DFT results

orthorhombic K2Mn2S3O12 by r²SCAN+U => unit cell volume 1027 Å³, number of atoms in the cell 76